Calculated properties

| Compound | Space group | Case | Functional | Result |
|---|---|---|---|---|
| Sr2Mn3Bi2O2 | No. 139 | - | HSE06 hybrid DFT | calculated E_gap 0.2 eV |
| La2GeMoO8 | No. 82 | conduction-band electrons | HSE06 + SOC | S at carrier concentration 1e+18 cm⁻³ and T = 300 K -679 μV/K; S at carrier concentration 1e+19 cm⁻³ and T = 300 K -480 μV/K; S at carrier concentration 1e+20 cm⁻³ and T = 300 K -283 μV/K; S at carrier concentration 1e+21 cm⁻³ and T = 300 K -104 μV/K |
| Ca2V3O8 | P63 | - | r2SCAN+U shifted to the HSE06 gap | refractive index at 589 nm (E ⊥ c) 2.23; refractive index for 589 nm light polarised parallel to the c-axis 2.02 |
| rhombohedral NaBiO3(0001)/rhombohedral La4Ti3O12(0001) junction | - | - | r2SCAN+rVV10 with HSE06 band edges | band offset VBM(NaBiO3) − VBM(La4Ti3O12) -1.68 eV; band offset CBM(NaBiO3) − CBM(La4Ti3O12) -3.54 eV |
| CoGeTe3 | R-3 | (0001) surface, ending in 3 Te over Ge, from the bulk band edges | HSE06 hybrid DFT | VBM depth below vacuum 5.0 eV |
| LaY3O6 | No. 206 | - | r2SCAN meta-GGA | mean phonon frequency ⟨ω⟩ for La atoms 143 cm^-1; mean phonon frequency ⟨ω⟩ for Y atoms 194 cm^-1; mean phonon frequency ⟨ω⟩ for O atoms 380 cm^-1 |
| FeGeMoO6 | P42nm | - | r2SCAN+U | K0 240 GPa |
| RuPdZnAl | No. 216 | - | r2SCAN meta-GGA | Pd–Al nearest-neighbor distance 2.60 angstrom; Pd–Zn nearest-neighbor distance 2.60 angstrom; Ru–Zn nearest-neighbor distance 2.60 angstrom |
| Zr2CoAl8 | No. 123 | - | r2SCAN, from the Fermi surface | directionally averaged Drude plasma energy 4.45 eV |
| SrTeO3 | C2 | - | r2SCAN shifted to the HSE06 gap | zero-frequency electronic refractive index 1.85; high-frequency dielectric constant 3.43; index of refraction at 589 nm 1.89; long-wavelength birefringence 0.088; birefringence at 589 nm 0.097; Abbe no. 30 |
| BaZnTi2N4 | R3 | - | r2SCAN meta-GGA | D_calc 4.40 g/cm^3; formation energy ΔEcp relative to the most competing phases 69 meV per atom; cohesive energy Ec 5.23 eV per atom |
| Ba2U2O7 | No. 74 | - | HSE06 hybrid DFT | calculated Eg (direct) 3.63 eV |